First-principles data

[r2SCAN+U and HSE06] BaNiIrO6 (P312): largest longitudinal e = 0.10 C/m², largest longitudinal d = 2.4 pC/N, largest shear d = 10.1 pC/N, size of hydrostatic d = 0.0 pC/N, largest longitudinal g = 16.8 mV m/N, largest thickness coupling k2 = 0.0 %
[r²SCAN] RbSb(SO4)F2 (Pna21): largest longitudinal e = 0.18 C/m², largest longitudinal d = 8.5 pC/N, size of hydrostatic d = 6.3 pC/N, largest longitudinal g = 117 mV m/N, largest thickness coupling k2 = 1.3 %, largest clamped film e31f = 0.30 C/m²